DFT results

MgHgTe2 in P-4m2 by vdW-DF3-opt1 → lowest optical-branch frequency at the BZ center (negative for an imaginary mode) 25.97 cm-1
SnZnRh in F-43m by HSE06 → lowest optical-branch frequency at the BZ center (negative for an imaginary mode) 152.3 cm-1
SnNi2 in Fd-3m by PBEsol → lowest optical-branch frequency at the BZ center (negative for an imaginary mode) -79.55 cm-1
Ni5Fe in P4/mmm by PBEsol → lowest optical-branch frequency at the BZ center (negative for an imaginary mode) 115.8 cm-1
open-framework Si (Si24), uniaxially strained by +0.8% along [010] by HSE06 → lowest optical-branch frequency at the BZ center (negative for an imaginary mode) 61.70 cm-1
L12 Mn3Ge in Pm-3m, (001) plane strained biaxially by -1% by HSEsol (remark: doubtful) → lowest optical-branch frequency at the BZ center (negative for an imaginary mode) 159.1 cm-1
Mg3Pd2In in P4/mmm by PBEsol → lowest optical-branch frequency at the BZ center (negative for an imaginary mode) 63.42 cm-1, phonon contribution to the basal-plane electrical resistivity at 300 K 6.137 uOhm cm, phonon-limited electrical resistivity ρc at 300 K 6.318 uOhm cm, λep 0.253, electron MFP at 300 K 20.55 nm
Ga3Pd2 in P-3m1 by SG4 → lowest optical-branch frequency at the BZ center (negative for an imaginary mode) 102.2 cm-1
ferroelectric NbLiO3, (11-20) plane strained biaxially by +1% by WC → lowest optical-branch frequency at the BZ center (negative for an imaginary mode) 143.6 cm-1
LuNaS2 in R-3m, (0001) plane strained biaxially by -3% by r2SCAN → lowest optical-branch frequency at the BZ center (negative for an imaginary mode) 129.1 cm-1, mean electronic dielectric constant ε∞ 4.966, n∞ (orientational average) 2.229, double refraction (ne − no) -0.282
MnFe2Pt3 in P2/m, on the lattice of MnFe2Ni3 by PBEsol (remark: doubtful) → lowest optical-branch frequency at the BZ center (negative for an imaginary mode) 107.3 cm-1
Bi2S2Se in R-3m, uniaxial ε_[1-100] = +1.6%, ε⊥ = 0 by rev-vdW-DF2 → lowest optical-branch frequency at the BZ center (negative for an imaginary mode) 43.44 cm-1
PbSc2S4 in R-3m by r²SCAN+rVV10 → lowest optical-branch frequency at the BZ center (negative for an imaginary mode) 62.03 cm-1
Al5P2AsN2 in I-4m2, at 6 GPa by PBEsol → lowest optical-branch frequency at the BZ center (negative for an imaginary mode) 60.90 cm-1, mean electronic dielectric constant ε∞ 8.231, n∞ (orientational average) 2.869
Pt2Nb3V3 in R32 by PBEsol → lowest optical-branch frequency at the BZ center (negative for an imaginary mode) 77.40 cm-1
Ca3Sb2S4Te2 in R-3m, (0001) plane strained biaxially by -1.5% by r²SCAN+D3(BJ) → lowest optical-branch frequency at the BZ center (negative for an imaginary mode) 25.50 cm-1